Computed values

We ran r2SCAN+U+rVV10 shifted to the HSE06 gap on Zn2CoCl6 in C2/c and found that its refractive index at long wavelengths is 1.75, its electronic permittivity is 3.05, its refractive index at 589 nm is 1.77, its birefringence at long wavelengths is 0.024, its birefringence at 589 nm is 0.025 and its Abbe number is 39.
We ran r2SCAN+rVV10 shifted to the HSE06 gap on C34H20 in C2 and found that its refractive index at long wavelengths is 1.93, its electronic permittivity is 3.71, its refractive index at 589 nm is 2.08, its birefringence at long wavelengths is 0.480, its birefringence at 589 nm is 0.616 and its Abbe number is 5.4.
When HgScNpO6 in P312 is calculated with r2SCAN shifted to the HSE06 gap, the refractive index at long wavelengths is 2.27, the electronic permittivity is 5.15, the refractive index at 589 nm is 2.38, the birefringence at long wavelengths is 0.182, the birefringence at 589 nm is 0.209 and the Abbe number is 13.
We ran r2SCAN shifted to the HSE06 gap on NaAuP2 in C2/c and found that its refractive index at long wavelengths is 3.17, its electronic permittivity is 10.0, its refractive index at 589 nm is 3.80, its birefringence at long wavelengths is 0.462, its birefringence at 589 nm is 0.759 and its onset of direct absorption at 1 per μm is 1.29 eV.
When C8H20N2O2S in C2/c is calculated with r2SCAN+rVV10 shifted to the HSE06 gap, the refractive index at long wavelengths is 1.56, the electronic permittivity is 2.44, the refractive index at 589 nm is 1.57, the birefringence at long wavelengths is 0.013, the birefringence at 589 nm is 0.013 and the Abbe number is 71.
When EuCl2·2H2O in C2/c is calculated with r2SCAN+rVV10 shifted to the HSE06 gap, the refractive index at long wavelengths is 1.69, the electronic permittivity is 2.85, the refractive index at 589 nm is 1.71, the birefringence at long wavelengths is 0.050, the birefringence at 589 nm is 0.052 and the Abbe number is 40.
When Fr2Li2SiO4 in P-1 is calculated with r2SCAN shifted to the HSE06 gap, the refractive index at long wavelengths is 1.74, the electronic permittivity is 3.02, the refractive index at 589 nm is 1.76, the birefringence at long wavelengths is 0.020, the birefringence at 589 nm is 0.022 and the Abbe number is 49.
We ran r2SCAN+rVV10 shifted to the HSE06 gap on Fr2NaAmCl6 in Fm-3m and found that its refractive index at long wavelengths is 1.66, its electronic permittivity is 2.76, its refractive index at 589 nm is 1.68, its Abbe number is 40, its onset of direct absorption at 1 per μm is 3.11 eV and its computed onset above band gap is 0.10 eV.
When NdUH2Br4 in P-6m2 is calculated with r2SCAN+rVV10 shifted to the HSE06 gap, the refractive index at long wavelengths is 2.10, the electronic permittivity is 4.41, the refractive index at 589 nm is 2.23, the birefringence at long wavelengths is 0.136, the birefringence at 589 nm is 0.247 and the onset of direct absorption at 1 per μm is 2.27 eV.
When C10H2F4 in P2_1/c is calculated with r2SCAN+rVV10 shifted to the HSE06 gap, the refractive index at long wavelengths is 1.85, the electronic permittivity is 3.43, the refractive index at 589 nm is 1.95, the birefringence at long wavelengths is 0.659, the birefringence at 589 nm is 0.798 and the Abbe number is 11.
When Li2CeVO4 in I-4m2 is calculated with r2SCAN+U shifted to the HSE06 gap, the refractive index at long wavelengths is 2.29, the electronic permittivity is 5.24, the refractive index at 589 nm is 2.96, the birefringence at long wavelengths is 0.129, the birefringence at 589 nm is 0.285 and the onset of direct absorption at 1 per μm is 2.10 eV.
When Rb3H3P2O8 in C2/m is calculated with r2SCAN shifted to the HSE06 gap, the refractive index at long wavelengths is 1.54, the electronic permittivity is 2.37, the refractive index at 589 nm is 1.55, the birefringence at long wavelengths is 0.053, the birefringence at 589 nm is 0.054 and the Abbe number is 84.
We ran r2SCAN shifted to the HSE06 gap on SnNbF6 in C2/m and found that its refractive index at long wavelengths is 1.60, its electronic permittivity is 2.56, its refractive index at 589 nm is 1.67, its birefringence at long wavelengths is 0.027, its birefringence at 589 nm is 0.065 and its onset of direct absorption at 1 per μm is 2.27 eV.
When V3O2F6 in P-1 is calculated with r2SCAN+U shifted to the HSE06 gap, the refractive index at long wavelengths is 1.99, the electronic permittivity is 3.96, the refractive index at 589 nm is 2.31, the birefringence at long wavelengths is 0.272, the birefringence at 589 nm is 0.664 and the onset of direct absorption at 1 per μm is 2.25 eV.
When Rb2CeSb2O6 in C2/m is calculated with r2SCAN+rVV10 shifted to the HSE06 gap, the refractive index at long wavelengths is 1.88, the electronic permittivity is 3.54, the refractive index at 589 nm is 1.95, the birefringence at long wavelengths is 0.114, the birefringence at 589 nm is 0.142 and the Abbe number is 15.
We ran r2SCAN shifted to the HSE06 gap on K3PuSi2O7 in Cmcm and found that its refractive index at long wavelengths is 1.63, its electronic permittivity is 2.66, its refractive index at 589 nm is 1.65, its birefringence at long wavelengths is 0.002, its birefringence at 589 nm is 0.003 and its Abbe number is 40.